Q: What does Boltzmann equation in PET-MAD (on a structure that the potential relaxed and DFT didn't) give for Na2Mg(CO3)2 (R-3) (temperature: 300)?
A: The free path beyond which half of the heat is carried at 300 K by the Boltzmann equation in a learned potential is 3.9 nm.